formula & space group & case & theory & remark & maximum PF/τ at room temperature [×10¹⁰ W/(m K² s)] & maximum PF/τ at 600 K [×10¹⁰ W/(m K² s)] & maximum PF/τ at 900 K [×10¹⁰ W/(m K² s)] \\
\hline
triclinic LaB$_{2}$O$_{4}$Cl & P-1, no. 2 & electron carriers & r²SCAN + SOC & The electrons are so heavy that they may hop rather than move in bands, which the calculation assumes & 1.6 & 1.3 & 1.1 \\
rhombohedral SrHfO$_{3}$ (strontium hafnate) & R-3c, no. 167 & electron carriers & r²SCAN + SOC & - & 8.1 & 31 & 62 \\
BiIn3S4 & Cc & electrons & HSE06 + SOC & - & 2.2 & 5.8 & 10 \\
triclinic Ag$_{2}$Cr$_{2}$O$_{7}$ (silver bichromate) & P-1, no. 2 & valence-band holes & r²SCAN + SOC & The undoped crystal's own electrons and holes change the coefficient by 10 μV/K or more up to 10¹⁸ per cm³ at 900 K, and the second set's often at heavier doping and lower temperature too. Those values hang on the gap, and on giving electrons and holes the same relaxation time. r2SCAN usually makes a gap too narrow. HSE06 gives these bands a gap of 2.42 eV & 9.9 & 13 & 15 \\
monoclinic TaSbO$_{5}$ & C2/c, no. 15 & electron carriers & r²SCAN + SOC & - & 7.0 & 22 & 37 \\
orthorhombic Li$_{2}$Ga$_{2}$GeS$_{6}$ & Fdd2, no. 43 & electron carriers & HSE06 + SOC & - & 9.8 & 15 & 15 \\
trigonal Ho$_{2}$O$_{2}$Se & P-3m1, no. 164 & electron carriers & HSE06 & - & 8.7 & 24 & 43 \\
monoclinic Hg$_{2}$ZnSe$_{3}$ & Cc, no. 9 & valence-band holes & r²SCAN + SOC & The undoped crystal's own electrons and holes change the coefficient by 10 μV/K or more up to 10¹⁹ per cm³ at 300 K, up to 10²⁰ at 600 K and up to 10²⁰ at 900 K, and the second set's often at heavier doping and lower temperature too. Those values, of which some even have their sign reversed, hang on the gap, and on giving electrons and holes the same relaxation time. r2SCAN usually makes a gap too narrow. HSE06 gives these bands a gap of 0.47 eV & 8.0 & 26 & 44 \\
orthorhombic Li$_{2}$O (lithia) & Pnma, no. 62 & valence-band holes & r²SCAN + SOC & - & 21 & 48 & 66 \\
BiGeF5 & P1 & electrons & HSE06 + SOC & - & 7.8 & 12 & 13 \\
monoclinic AuBS$_{2}$ & C2/c, no. 15 & electron carriers & HSE06 + SOC & - & 18 & 38 & 55 \\
orthorhombic Ca$_{2}$MgBiSb & Cmc2$_{1}$, no. 36 & electron carriers & HSE06 + SOC & - & 3.9 & 10 & 18 \\